DFT results

formula & symmetry & theory & result \\
\hline
Bi1 Fe1 Ir1 O6 & No. 163 & r²SCAN+U & plasma frequency 1.39 eV; Fermi-surface rms average of v$_{F}$ 1.88 ×10⁵ m/s; ρλ 53.4 ×10⁻¹⁶ Ω m²; smallest principal plasma frequency 0.67 eV; maximum plasma energy ħω_p 1.63 eV; product of resistivity and electron mean free path along the most favourable axis 39.5 ×10⁻¹⁶ Ω m² \\
Ge3 Ir4 Y2 Zr1 & No. 115 & r2SCAN meta-GGA & plasma frequency 3.00 eV; Fermi-surface rms average of v$_{F}$ 3.97 ×10⁵ m/s; ρλ 22.7 ×10⁻¹⁶ Ω m²; smallest principal plasma frequency 2.35 eV; maximum plasma energy ħω_p 3.27 eV; product of resistivity and electron mean free path along the most favourable axis 19.1 ×10⁻¹⁶ Ω m² \\
IrPt5 & Cmmm & r2SCAN meta-GGA & plasma frequency 6.71 eV; Fermi-surface rms average of v$_{F}$ 4.03 ×10⁵ m/s; ρλ 5.03 ×10⁻¹⁶ Ω m²; smallest principal plasma frequency 6.44 eV; maximum plasma energy ħω_p 7.12 eV; product of resistivity and electron mean free path along the most favourable axis 4.38 ×10⁻¹⁶ Ω m² \\
V5WRh2 & Amm2 & r2SCAN meta-GGA & plasma frequency 3.57 eV; Fermi-surface rms average of v$_{F}$ 2.58 ×10⁵ m/s; ρλ 12.7 ×10⁻¹⁶ Ω m²; smallest principal plasma frequency 3.43 eV; maximum plasma energy ħω_p 3.68 eV; product of resistivity and electron mean free path along the most favourable axis 11.9 ×10⁻¹⁶ Ω m² \\
Ag1 Mg1 Zn4 & No. 216 & r2SCAN meta-GGA & plasma frequency 6.31 eV; Fermi-surface rms average of v$_{F}$ 9.82 ×10⁵ m/s; ρλ 12.9 ×10⁻¹⁶ Ω m² \\
Cu1 Ge2 Sc2 & No. 12 & r2SCAN meta-GGA & plasma frequency 2.69 eV; Fermi-surface rms average of v$_{F}$ 3.36 ×10⁵ m/s; ρλ 25.3 ×10⁻¹⁶ Ω m²; smallest principal plasma frequency 2.22 eV; maximum plasma energy ħω_p 3.15 eV; product of resistivity and electron mean free path along the most favourable axis 19.2 ×10⁻¹⁶ Ω m² \\
Al5 Ru1 Zr1 & No. 123 & r2SCAN meta-GGA & plasma frequency 5.18 eV; Fermi-surface rms average of v$_{F}$ 7.05 ×10⁵ m/s; ρλ 13.7 ×10⁻¹⁶ Ω m²; smallest principal plasma frequency 4.99 eV; maximum plasma energy ħω_p 5.26 eV; product of resistivity and electron mean free path along the most favourable axis 12.8 ×10⁻¹⁶ Ω m² \\
Ca3 Ga4 Ge4 & No. 71 & r2SCAN meta-GGA & plasma frequency 4.48 eV; Fermi-surface rms average of v$_{F}$ 7.41 ×10⁵ m/s; ρλ 20.7 ×10⁻¹⁶ Ω m²; smallest principal plasma frequency 3.53 eV; maximum plasma energy ħω_p 5.07 eV; product of resistivity and electron mean free path along the most favourable axis 14.1 ×10⁻¹⁶ Ω m² \\
Na2 O1 Sb2 Sc2 & No. 139 & r2SCAN meta-GGA & plasma frequency 0.71 eV; Fermi-surface rms average of v$_{F}$ 3.11 ×10⁵ m/s; ρλ 322 ×10⁻¹⁶ Ω m²; smallest principal plasma frequency 0.67 eV; maximum plasma energy ħω_p 0.78 eV; product of resistivity and electron mean free path along the most favourable axis 288 ×10⁻¹⁶ Ω m² \\
Na3 O6 Ru1 Tl2 & No. 12 & r2SCAN meta-GGA & plasma frequency 1.45 eV; Fermi-surface rms average of v$_{F}$ 2.09 ×10⁵ m/s; ρλ 64.4 ×10⁻¹⁶ Ω m²; smallest principal plasma frequency 0.69 eV; maximum plasma energy ħω_p 1.76 eV; product of resistivity and electron mean free path along the most favourable axis 44.7 ×10⁻¹⁶ Ω m² \\
SrNi2As2 & I4/mmm & r2SCAN meta-GGA & plasma frequency 4.46 eV; Fermi-surface rms average of v$_{F}$ 4.64 ×10⁵ m/s; ρλ 12.0 ×10⁻¹⁶ Ω m²; smallest principal plasma frequency 3.15 eV; maximum plasma energy ħω_p 4.98 eV; product of resistivity and electron mean free path along the most favourable axis 9.81 ×10⁻¹⁶ Ω m² \\
Zr3Rh2PdZn3 & P-62m & r2SCAN meta-GGA & plasma frequency 3.44 eV; Fermi-surface rms average of v$_{F}$ 3.43 ×10⁵ m/s; ρλ 15.4 ×10⁻¹⁶ Ω m²; smallest principal plasma frequency 2.88 eV; maximum plasma energy ħω_p 4.35 eV; product of resistivity and electron mean free path along the most favourable axis 9.94 ×10⁻¹⁶ Ω m² \\
Ru1 Sb4 & No. 15 & r²SCAN+rVV10 & plasma frequency 0.42 eV; Fermi-surface rms average of v$_{F}$ 2.42 ×10⁵ m/s; ρλ 754 ×10⁻¹⁶ Ω m²; smallest principal plasma frequency 0.25 eV; maximum plasma energy ħω_p 0.56 eV; product of resistivity and electron mean free path along the most favourable axis 444 ×10⁻¹⁶ Ω m² \\
La8Ir3Au3N & R-3m & r2SCAN meta-GGA & plasma frequency 2.46 eV; Fermi-surface rms average of v$_{F}$ 3.45 ×10⁵ m/s; ρλ 31.1 ×10⁻¹⁶ Ω m²; smallest principal plasma frequency 2.24 eV; maximum plasma energy ħω_p 2.56 eV; product of resistivity and electron mean free path along the most favourable axis 30.0 ×10⁻¹⁶ Ω m² \\
Bi4 Pt1 & No. 15 & r²SCAN+rVV10 & plasma frequency 3.23 eV; Fermi-surface rms average of v$_{F}$ 5.90 ×10⁵ m/s; ρλ 29.6 ×10⁻¹⁶ Ω m²; smallest principal plasma frequency 2.89 eV; maximum plasma energy ħω_p 3.80 eV; product of resistivity and electron mean free path along the most favourable axis 22.6 ×10⁻¹⁶ Ω m² \\
TaNi7As2 & I4/mmm & r2SCAN meta-GGA & plasma frequency 2.87 eV; Fermi-surface rms average of v$_{F}$ 2.75 ×10⁵ m/s; ρλ 20.5 ×10⁻¹⁶ Ω m²; smallest principal plasma frequency 1.87 eV; maximum plasma energy ħω_p 3.26 eV; product of resistivity and electron mean free path along the most favourable axis 15.8 ×10⁻¹⁶ Ω m² \\